Calculated properties

r²SCAN predicts that Ag3CrTi3S8 [#166] has a PDOS(E_F) of silver 4d orbitals per eV per atom of Ag of 0.011, a PDOS(E_F) of chromium 3d orbitals per eV per atom of Cr of 0.071, a PDOS(E_F) of titanium 3d orbitals per eV per atom of Ti of 0.78 and a PDOS(E_F) of sulfur 3p orbitals per eV per atom of S of 0.059.

r²SCAN+rVV10 predicts that La2ZnCrO6 (11-20) [#148] (8.3 Å film) has a max. atomic spin moment m_s of 1.728 Bohr magnetons.

r²SCAN predicts that Ag7Zn2Ga2 [Imm2] has a stiffness matrix element C44 of 42.3 GPa, a stiffness matrix element C55 of 12.5 GPa and a stiffness matrix element C66 of 27.5 GPa.

r²SCAN gives Ba3RhPd [#11] a shear elastic modulus of 7.5 GPa, a Young's modulus of elasticity of 20.4 GPa, a Poisson ratio of 0.36, a mass per unit volume of 6.01 g/cc, a bulk modulus (K) of 19.0 GPa and a universal elastic anisotropy (A_U) of 3.0.

r²SCAN gives Bi in dilute solid solution in YbAuIn [#189] (remark: it replaces Au) a ΔH_sol at saturation of 0.19 eV and a ΔV on adding the solute of 14.4 Å³ per solute atom.

HSE06 + spin-orbit coupling predicts that the In0.625Ga0.375As/In0.4375Al0.5625As interface, coherently strained to (001)-oriented InP has a conduction-band edge of In0.4375Al0.5625As above that of In0.625Ga0.375As of 0.676 eV, a valence-band edge of In0.625Ga0.375As above that of In0.4375Al0.5625As of 0.316 eV, a calculated band gap E_g of In0.625Ga0.375As of 0.536 eV and a calculated band gap E_g of In0.4375Al0.5625As of 1.53 eV.

r²SCAN+rVV10 predicts that Hg2PaBr4 [#12] has an out-of-plane hole effective mass (⊥ ab) of 0.71 mₑ, a hole effective mass along the a axis of 3.3 mₑ and a hole effective mass along b of 3.7 mₑ.

PET-OMat-S (machine-learned potential) gives CuPt-ordered In2PAs [R3m] a lowest zone-center optical phonon frequency (negative if imaginary) of 47.69 cm⁻¹, a mean phonon thermal conductivity κ_ph at a temperature of 300 K of 30.46 W/(m K), a basal-plane (⊥ c) lattice thermal conductivity at T = 300 K of 29.28 W/(m K), a κ_L along the c axis at 300 K of 32.83 W/(m K) and an average lattice thermal conductivity of the isotopically pure crystal at 300 K of 30.53 W/(m K).

r²SCAN gives SrRhGe2Si [#107] a nearest-neighbour Rh–Si distance of 2.34 Å, a nearest-neighbour Rh–Ge distance of 2.48 Å and a nearest-neighbour Sr–Si distance of 3.26 Å.

LAK predicts that KAuGa2Te4 [#82] (remark: doubtful: it includes the strain energy of another functional's geometry) has a ΔE_mix vs. I-42d AuGaTe2 and I-42d KGaTe2 of 99.89 meV atom⁻¹.

HSE predicts that Na3Li2RuO4 [#5] has an atomic volume of 13.1 A^3/atom.

r²SCAN gives Sr2Ni4ZnAs3 [#115] a PDOS(E_F) of strontium 4d orbitals per eV per atom of Sr of 0.37, a PDOS(E_F) of nickel 3d orbitals per eV per atom of Ni of 0.74, a PDOS(E_F) of zinc 3d orbitals per eV per atom of Zn of 0.009, a PDOS(E_F) of arsenic 4s orbitals per eV per atom of As of 0.024 and a PDOS(E_F) of arsenic 4p orbitals per eV per atom of As of 0.42.

r²SCAN predicts that SrCo2Si [#194] has an electric field gradient V_zz at Sr of -10.9 ×10²¹ V/m², a η_Q(Sr) of 0.00, a magnitude of C_Q(Sr) of 80.4 MHz, a Sr NQR frequency ν_NQR (highest line) of 13.4 MHz, an electric field gradient V_zz at Co of 4.30 ×10²¹ V/m² and a η_Q(Co) of 0.00.

OFR2 gives Rh3PtCu4 [#10] an electronic density of states near the Fermi level (within about 0.2 eV) of 0.909 states/eV per atom.

GGA-PBEsol predicts that Na2CdCl4 [#65] has a lowest zone-center optical phonon frequency (negative if imaginary) of 63.35 cm⁻¹, an average electronic part of the relative permittivity of 2.783 and a static refractive index n(0) averaged over directions of 1.668.

PBEsol+DMFT gives L12 Ni3In (+2.4% uniaxial strain along [001]) a long-time d-shell moment in the paramagnet (maximum over sites) of 0.211 Bohr magnetons, a largest unscreened (instantaneous) d-shell local moment of 1.004 Bohr magnetons and a mass enhancement factor of 1.915.

HSE gives ordered Cu2Se0.375S0.625 [#1] a calculated minimum vertical gap between the valence and conduction bands of 1.08 eV.

r²SCAN+U gives Na4FeO3 [#9] a stiffness matrix element C46 of 4.1 GPa.

HSE gives H in an interstitial position (H(i)) in tetragonal PbTiO3 a zero-phonon line for hole capture in charge state 0 of 2.74 eV, a lattice relaxation energy for hole capture by the 0 charge state of 0.87 eV, an average phonon energy ⟨ħω⟩ for hole trapping at a defect of charge 0 of 81 meV, a lower bound on the HR factor for hole capture at charge 0 of 10.8, a classical barrier for nonradiative hole capture in charge state 0 of 1.01 eV and a free-to-bound emission peak (radiative hole capture, initial q = 0) of 1.87 eV.

PET-MAD-S 1.6 (machine-learned potential) gives TiNbZn2 [#123] (-2% uniaxial strain along [100]) a lowest zone-center optical phonon frequency (negative if imaginary) of 162.3 cm⁻¹.

PET-OMAD-S (machine-learned potential) predicts that ordered Cd0.5Zn0.5S0.25Se0.75 [#160] has an atomic volume of 24.3 A^3/atom.

r²SCAN+rVV10 with HSE06 band edges predicts that P-3m1 Pr2O2S(0001) on Fm-3m CaO(100) (remark: 4f levels left out) has a valence-band edge of Pr2O2S above that of CaO of 0.356 eV and a conduction-band edge of Pr2O2S above that of CaO of -1.08 eV.

r²SCAN gives SrMgGe [#62] an average Bader charge of Sr of 1.31 e, an average Bader charge of Mg of 1.43 e and an average Bader charge of Ge of -2.74 e.

r²SCAN with HSE06 band edges gives a N substitutional on O (N(O)) in V2O5 [#9] (site 4a at 0.33 0.5 0.32) (remark: further charges may be stable) a luminescence band width at 300 K for capture of a hole by the defect with charge -1 of 0.61 eV.

r²SCAN gives Ti8PtSn2 [#12] a net spin moment of 0.00 μB/atom.

r²SCAN gives TiRh6Zn5 [Cmmm] a L* (CIELAB colour) of 77, a CIELAB a* of 1, a CIELAB b* of -4 and a C* (CIELAB color) of 4.

r²SCAN gives the (11-20) surface of CdZn2S2Se [R3m] (5.9 Å film) a calculated band gap of 2.59 eV.

r²SCAN+rVV10 predicts that KPb2NpBr8 [#10] has a magnetization of 0.11 T.

r²SCAN predicts that a Rh substitutional on Cu (Rh(Cu)) in ilmenite-type CuVO3 [#148] (1 in 8) has a substitution energy of 1.01 eV.

r²SCAN gives NaBe2(BO3)F2 [C2] a nearest-neighbour B–O distance of 1.36 Å, a nearest-neighbour Be–F distance of 1.52 Å and a nearest-neighbour Na–F distance of 2.23 Å.

r²SCAN+U+rVV10 predicts that TiF [#166] has a density of states at the Fermi energy of 0.14 per eV per atom.

r²SCAN predicts that Zr5Si2Sb [I4/mcm] has an average Bader charge of Zr of 1.10 e, an average Bader charge of Si of -1.80 e and an average Bader charge of Sb of -1.88 e.